Calculated properties

Ta2Co3Ge (space group P63/mmc, No. 194) was studied in DFT-r2SCAN, where its electronic density of states at the Fermi level N(EF) equals 0.89 per eV per atom.

A (111)-oriented surface of Y4AuAl12 (space group Im-3m, No. 229) (Au termination above 3 Al and, on the other side, 3 Al termination above Y4Al6) was studied in DFT-r2SCAN, where its average surface energy of the two slab faces equals 1.25 J/m2 and its half the trace of the mean surface stress tensor (tensile positive) equals 1.7 N/m.

Within TASK, CaSnI4 (space group C2/m, No. 12) is found to have a theoretical electronic band gap of 3.22 eV.

ordered In0.5Al0.5Au (space group P4/mmm, No. 123) was studied in DFT-PBEsol, where its frequency of the lowest Γ-point optical mode (negative values denote imaginary frequencies) equals 35.63 1/cm.

Within DFT-r2SCAN, V5Cr4Au (space group P4/mmm, No. 123) is found to have a total spin magnetic moment with spin-orbit coupling of 0.12 μB per formula unit.

Within DFT-r2SCAN, barium digermanate (space group Cmce, No. 64) is found to have a mean linear CTE at 300 K of 10.5 ×10⁻⁶ K⁻¹, a mean linear CTE at 300 K (full QHA) of 11.4 ×10⁻⁶ K⁻¹, a thermodynamic Gruneisen parameter (300 K) of 1.26, a (∂P/∂T)_V at 300 K of 3.2 MPa/K, a volumetric expansion from zero-point vibrations relative to the static lattice of 0.73 % of volume and a volume V at T = 300 K of 12.45 Å³/atom.

CoNi4 (space group I4/m, No. 87) was studied in DFT-r2SCAN, where its K0 equals 219 GPa.

Within DFT-r2SCAN, HfPd2Pt5 (space group Fmmm, No. 69) (remark: metallic, and in good metals electrons carry most of the heat) is found to have a B/G ratio of 2.94, a longitudinal sound velocity vL of 4.34 km/s, a transverse acoustic velocity of 2.10 km/s, a mean sound speed of 2.36 km/s, a Debye temperature TD of 281 K and a κL,min of 0.76 W/mK.

Within DFT-r2SCAN, Sc5Sb3S (space group P63/mcm, No. 193) is found to have a dν/dP of the highest-wavenumber mode of 6.8 cm-1/GPa, a Grüneisen parameter γi of the highest-wavenumber mode of 1.52, a minimum mode Grüneisen parameter γ_min (ω ≥ 50 cm-1) of 1.1 and a B of 84 GPa.

A (0001)-oriented surface of Ir3Al4 (space group R-3m, No. 166) (20.2 Å thick) was studied in DFT-r2SCAN, where its theoretical electronic band gap equals 0.00 eV.

Sc4NiGa (space group P21/m) was studied in DFT-r2SCAN, where its mean atomic volume equals 19.6 Å³/atom.

Within r²SCAN+rVV10, a film of trivanadium silicide (100) [Pm-3n] on vanadium aluminum carbide (0001) [P63/mmc] is found to have a separation work of 4.86 J/m2, a d_min (film–substrate) of 2.40 Å and a contact potential difference Φ(V3Si) − Φ(V2AlC) of -0.538 eV.

ScMgAuZn (space group F-43m, No. 216) was studied in DFT-r2SCAN, where its real part ε1 of the complex permittivity for 633 nm light equals -5.0 and its ε2 at 633 nm equals 8.1.

Holes in yttrium oxyfluoride (space group Fddd, No. 70) was studied in HSE06 with spin–orbit coupling, where its maximum power factor per unit relaxation time (PF/τ) at 300 K equals 25 ×10¹⁰ W/(m K² s), its maximum power factor per unit relaxation time (PF/τ) at 600 K equals 41 ×10¹⁰ W/(m K² s) and its maximum power factor per unit relaxation time (PF/τ) at 900 K equals 42 ×10¹⁰ W/(m K² s).

Sulfur at the fluorine position in cuspidine (Ca4Si2O7F2) (4e site (0.43, 0.51, 0.6)) was studied in r²SCAN with HSE06 band edges, where its luminescence band width at 300 K for capture of an electron by the defect with charge 0 equals 0.70 eV.

MoFeP2 (space group P63/mmc) was studied in DFT-r2SCAN, where its magnetic moment per atom equals 0.00 μB/atom.

Within r²SCAN with HSE06 band edges, tribarium silicate (space group I4/mcm, No. 140) (remark: only lower bounds) is found to have a p-type Fermi-level pinning energy relative to the valence band maximum of 0.52 eV and an n-type pinning energy below the conduction band minimum of 0.73 eV.

NiRh2S4 (space group Fd-3m, No. 227) was studied in DFT-r2SCAN, where its B/G ratio equals 2.47, its longitudinal sound velocity vL equals 5.32 km/s, its transverse acoustic velocity equals 2.73 km/s, its mean sound speed equals 3.05 km/s, its Debye temperature TD equals 359 K and its κL,min equals 0.94 W/mK.

Within DFT-r2SCAN, Ta5V5Ga6 (space group Pm) is found to have an average net Bader charge per Ta atom of 0.56 e, an average net Bader charge per V atom of 0.72 e and an average net Bader charge per Ga atom of -1.06 e.

Within DFT-HSE06, dicalcium aluminate (space group Ima2, No. 46) (under 2 GPa pressure) is found to have a mean atomic volume of 11.2 Å³/atom.

Within r²SCAN+rVV10, SrLaCuSe3 (space group P21/m) is found to have an E_hull of 47 meV/atom, a cohesive energy per atom of 4.87 eV atom⁻¹ and a ρ_calc of 5.37 g/cm3.

Within DFT-r2SCAN, CoPtSn4 (space group P4/mmm) is found to have an interband contribution to ε2 at 3 eV of 16 and an interband contribution to ε2 at 5 eV of 8.6.

Au4Zn3In (space group Pmma, No. 51) was studied in DFT-r2SCAN, where its electronic density of states at the Fermi level N(EF) equals 0.22 per eV per atom.

Within DFT-r2SCAN, a (001)-oriented surface of BiAuO2 (space group P21/m, No. 11) is found to have a surface ionization potential of 4.93 eV.